Calculated properties

r2SCAN+U gives double perovskite Mn<sub>2</sub>CrSbO<sub>6</sub> a K/μ of 2.06, a longitudinal sound velocity of 7.34 km s⁻¹, a shear wave velocity of 3.98 km s⁻¹, an average sound velocity of 4.44 km s⁻¹, a Debye characteristic temperature of 601 K and a minimum lattice thermal conductivity of 1.8 W/m·K.
r2SCAN gives YMn6Sn4Ge2 (P6/mmm) (remark: metallic, and in good metals electrons carry most of the heat) a K/μ of 1.18, a longitudinal sound velocity of 4.36 km s⁻¹, a shear wave velocity of 2.75 km s⁻¹, an average sound velocity of 3.02 km s⁻¹, a Debye characteristic temperature of 344 K and a minimum lattice thermal conductivity of 0.80 W/m·K.
r2SCAN gives Fe<sub>2</sub>Al<sub>3</sub>Si (Fd-3m) (remark: metallic, and in good metals electrons carry most of the heat) a K/μ of 1.43, a longitudinal sound velocity of 7.43 km s⁻¹, a shear wave velocity of 4.47 km s⁻¹, an average sound velocity of 4.94 km s⁻¹, a Debye characteristic temperature of 628 K and a minimum lattice thermal conductivity of 1.7 W/m·K.
r2SCAN predicts that La<sub>6</sub>CoIrPt<sub>2</sub> (R3) (remark: metallic, and in good metals electrons carry most of the heat) has a K/μ of 3.80, a longitudinal sound velocity of 3.08 km s⁻¹, a shear wave velocity of 1.36 km s⁻¹, an average sound velocity of 1.54 km s⁻¹, a Debye characteristic temperature of 146 K and a minimum lattice thermal conductivity of 0.33 W/m·K.
r2SCAN predicts that YCu<sub>2</sub>InO<sub>4</sub> (P-3m1) has a K/μ of 3.66, a longitudinal sound velocity of 5.65 km s⁻¹, a shear wave velocity of 2.53 km s⁻¹, an average sound velocity of 2.85 km s⁻¹, a Debye characteristic temperature of 348 K and a minimum lattice thermal conductivity of 1.0 W/m·K.
r2SCAN predicts that GdZnGe (P6<sub>3</sub>/mmc) (remark: metallic, and in good metals electrons carry most of the heat) has a K/μ of 1.37, a longitudinal sound velocity of 4.54 km s⁻¹, a shear wave velocity of 2.76 km s⁻¹, an average sound velocity of 3.05 km s⁻¹, a Debye characteristic temperature of 331 K and a minimum lattice thermal conductivity of 0.74 W/m·K.
r2SCAN gives LaScZn2In2 (P3m1) (remark: metallic, and in good metals electrons carry most of the heat) a K/μ of 1.40, a longitudinal sound velocity of 4.51 km s⁻¹, a shear wave velocity of 2.73 km s⁻¹, an average sound velocity of 3.01 km s⁻¹, a Debye characteristic temperature of 316 K and a minimum lattice thermal conductivity of 0.69 W/m·K.
r2SCAN+rVV10 gives C16H14IN3O2 (P1) a K/μ of 2.84, a longitudinal sound velocity of 3.25 km s⁻¹, a shear wave velocity of 1.59 km s⁻¹, an average sound velocity of 1.79 km s⁻¹, a Debye characteristic temperature of 245 K and a minimum lattice thermal conductivity of 0.76 W/m·K.
r2SCAN predicts that YCo2Zn3 (Imma) (remark: metallic, and in good metals electrons carry most of the heat) has a K/μ of 2.04, a longitudinal sound velocity of 4.97 km s⁻¹, a shear wave velocity of 2.70 km s⁻¹, an average sound velocity of 3.02 km s⁻¹, a Debye characteristic temperature of 361 K and a minimum lattice thermal conductivity of 0.93 W/m·K.
r2SCAN+rVV10 gives Ag<sub>2</sub>ZnGeTe<sub>4</sub> (I-42m) a K/μ of 3.17, a longitudinal sound velocity of 3.40 km s⁻¹, a shear wave velocity of 1.60 km s⁻¹, an average sound velocity of 1.80 km s⁻¹, a Debye characteristic temperature of 173 K and a minimum lattice thermal conductivity of 0.38 W/m·K.
r2SCAN predicts that Zr<sub>3</sub>TiN (Pm-3m) (remark: metallic, and in good metals electrons carry most of the heat) has a K/μ of 1.77, a longitudinal sound velocity of 6.35 km s⁻¹, a shear wave velocity of 3.61 km s⁻¹, an average sound velocity of 4.01 km s⁻¹, a Debye characteristic temperature of 453 K and a minimum lattice thermal conductivity of 1.1 W/m·K.
r2SCAN gives MoBe22 (Fd-3m) (remark: metallic, and in good metals electrons carry most of the heat) a K/μ of 0.84, a longitudinal sound velocity of 11.7 km s⁻¹, a shear wave velocity of 7.95 km s⁻¹, an average sound velocity of 8.67 km s⁻¹, a Debye characteristic temperature of 1271 K and a minimum lattice thermal conductivity of 3.7 W/m·K.
r2SCAN+rVV10 predicts that C<sub>11</sub>H<sub>10</sub>N<sub>2</sub>O<sub>4</sub> (P-1) has a K/μ of 2.11, a longitudinal sound velocity of 3.89 km s⁻¹, a shear wave velocity of 2.10 km s⁻¹, an average sound velocity of 2.34 km s⁻¹, a Debye characteristic temperature of 329 K and a minimum lattice thermal conductivity of 1.0 W/m·K.
r2SCAN+rVV10 predicts that SnBrCl (Pnma) has a K/μ of 1.59, a longitudinal sound velocity of 2.67 km s⁻¹, a shear wave velocity of 1.56 km s⁻¹, an average sound velocity of 1.73 km s⁻¹, a Debye characteristic temperature of 169 K and a minimum lattice thermal conductivity of 0.35 W/m·K.
r2SCAN predicts that NbVPd6 (P4/mmm) (remark: metallic, and in good metals electrons carry most of the heat) has a K/μ of 2.14, a longitudinal sound velocity of 5.38 km s⁻¹, a shear wave velocity of 2.89 km s⁻¹, an average sound velocity of 3.22 km s⁻¹, a Debye characteristic temperature of 388 K and a minimum lattice thermal conductivity of 1.0 W/m·K.
r2SCAN gives Ni4P3S5 (R3) (remark: metallic, and in good metals electrons carry most of the heat) a K/μ of 1.58, a longitudinal sound velocity of 6.52 km s⁻¹, a shear wave velocity of 3.82 km s⁻¹, an average sound velocity of 4.23 km s⁻¹, a Debye characteristic temperature of 517 K and a minimum lattice thermal conductivity of 1.3 W/m·K.
r2SCAN predicts that Sc<sub>2</sub>Au<sub>4</sub>ZnGa (R-3m) (remark: metallic, and in good metals electrons carry most of the heat) has a K/μ of 7.74, a longitudinal sound velocity of 3.43 km s⁻¹, a shear wave velocity of 1.14 km s⁻¹, an average sound velocity of 1.29 km s⁻¹, a Debye characteristic temperature of 148 K and a minimum lattice thermal conductivity of 0.47 W/m·K.
r2SCAN+rVV10 gives Ba2NbS4 (I4/mmm) (remark: metallic, and in good metals electrons carry most of the heat) a K/μ of 1.99, a longitudinal sound velocity of 5.02 km s⁻¹, a shear wave velocity of 2.75 km s⁻¹, an average sound velocity of 3.07 km s⁻¹, a Debye characteristic temperature of 309 K and a minimum lattice thermal conductivity of 0.67 W/m·K.
r2SCAN predicts that BaV2SiO8 (P-3) has a K/μ of 0.99, a longitudinal sound velocity of 4.96 km s⁻¹, a shear wave velocity of 3.26 km s⁻¹, an average sound velocity of 3.57 km s⁻¹, a Debye characteristic temperature of 443 K and a minimum lattice thermal conductivity of 1.1 W/m·K.
r2SCAN predicts that LaAu<sub>3</sub>Zn<sub>2</sub> (Cmcm) (remark: metallic, and in good metals electrons carry most of the heat) has a K/μ of 5.54, a longitudinal sound velocity of 3.00 km s⁻¹, a shear wave velocity of 1.14 km s⁻¹, an average sound velocity of 1.30 km s⁻¹, a Debye characteristic temperature of 142 K and a minimum lattice thermal conductivity of 0.40 W/m·K.
r2SCAN predicts that AgAu<sub>5</sub>Ga<sub>2</sub> (Immm) (remark: metallic, and in good metals electrons carry most of the heat) has a K/μ of 5.87, a longitudinal sound velocity of 3.10 km s⁻¹, a shear wave velocity of 1.15 km s⁻¹, an average sound velocity of 1.31 km s⁻¹, a Debye characteristic temperature of 150 K and a minimum lattice thermal conductivity of 0.45 W/m·K.
r2SCAN gives Ba2Pt2Ga3Sn (Cm) (remark: metallic, and in good metals electrons carry most of the heat) a K/μ of 2.54, a longitudinal sound velocity of 3.33 km s⁻¹, a shear wave velocity of 1.69 km s⁻¹, an average sound velocity of 1.90 km s⁻¹, a Debye characteristic temperature of 194 K and a minimum lattice thermal conductivity of 0.44 W/m·K.
r2SCAN gives Cr<sub>4</sub>AlGeC<sub>2</sub> (P-6m2) (remark: metallic, and in good metals electrons carry most of the heat) a K/μ of 1.45, a longitudinal sound velocity of 7.19 km s⁻¹, a shear wave velocity of 4.31 km s⁻¹, an average sound velocity of 4.77 km s⁻¹, a Debye characteristic temperature of 631 K and a minimum lattice thermal conductivity of 1.7 W/m·K.
r2SCAN predicts that Y<sub>5</sub>Pd<sub>4</sub>In (P4/mmm) (remark: metallic, and in good metals electrons carry most of the heat) has a K/μ of 2.71, a longitudinal sound velocity of 4.23 km s⁻¹, a shear wave velocity of 2.11 km s⁻¹, an average sound velocity of 2.36 km s⁻¹, a Debye characteristic temperature of 250 K and a minimum lattice thermal conductivity of 0.59 W/m·K.
r2SCAN gives WCrSi4 (C2/m) (remark: metallic, and in good metals electrons carry most of the heat) a K/μ of 1.13, a longitudinal sound velocity of 7.94 km s⁻¹, a shear wave velocity of 5.06 km s⁻¹, an average sound velocity of 5.56 km s⁻¹, a Debye characteristic temperature of 712 K and a minimum lattice thermal conductivity of 1.9 W/m·K.
r2SCAN predicts that LaNb<sub>2</sub>Ge<sub>2</sub> (I4/mmm) (remark: metallic, and in good metals electrons carry most of the heat) has a K/μ of 2.27, a longitudinal sound velocity of 5.01 km s⁻¹, a shear wave velocity of 2.64 km s⁻¹, an average sound velocity of 2.95 km s⁻¹, a Debye characteristic temperature of 319 K and a minimum lattice thermal conductivity of 0.76 W/m·K.
r2SCAN gives Ta<sub>5</sub>Mo (P4/mmm) (remark: metallic, and in good metals electrons carry most of the heat) a K/μ of 3.35, a longitudinal sound velocity of 4.35 km s⁻¹, a shear wave velocity of 2.01 km s⁻¹, an average sound velocity of 2.26 km s⁻¹, a Debye characteristic temperature of 259 K and a minimum lattice thermal conductivity of 0.69 W/m·K.
r2SCAN gives Hf<sub>4</sub>NiPt (I422) (remark: metallic, and in good metals electrons carry most of the heat) a K/μ of 7.15, a longitudinal sound velocity of 3.54 km s⁻¹, a shear wave velocity of 1.22 km s⁻¹, an average sound velocity of 1.38 km s⁻¹, a Debye characteristic temperature of 155 K and a minimum lattice thermal conductivity of 0.47 W/m·K.
r2SCAN+rVV10 gives NbS3 (P21/m) (remark: metallic, and in good metals electrons carry most of the heat) a K/μ of 1.73, a longitudinal sound velocity of 4.84 km s⁻¹, a shear wave velocity of 2.76 km s⁻¹, an average sound velocity of 3.07 km s⁻¹, a Debye characteristic temperature of 348 K and a minimum lattice thermal conductivity of 0.83 W/m·K.
r2SCAN+rVV10 gives Ca<sub>2</sub>GaGeP (P2<sub>1</sub>/m) a K/μ of 1.64, a longitudinal sound velocity of 4.80 km s⁻¹, a shear wave velocity of 2.78 km s⁻¹, an average sound velocity of 3.09 km s⁻¹, a Debye characteristic temperature of 316 K and a minimum lattice thermal conductivity of 0.68 W/m·K.
r2SCAN+U predicts that AgCrOF4 (P-1) (remark: metallic, and in good metals electrons carry most of the heat) has a K/μ of 2.06, a longitudinal sound velocity of 4.59 km s⁻¹, a shear wave velocity of 2.49 km s⁻¹, an average sound velocity of 2.78 km s⁻¹, a Debye characteristic temperature of 354 K and a minimum lattice thermal conductivity of 0.97 W/m·K.
r2SCAN+rVV10 gives As<sub>2</sub>SeS<sub>2</sub> (P2<sub>1</sub>/c) a K/μ of 1.28, a longitudinal sound velocity of 3.16 km s⁻¹, a shear wave velocity of 1.96 km s⁻¹, an average sound velocity of 2.16 km s⁻¹, a Debye characteristic temperature of 222 K and a minimum lattice thermal conductivity of 0.47 W/m·K.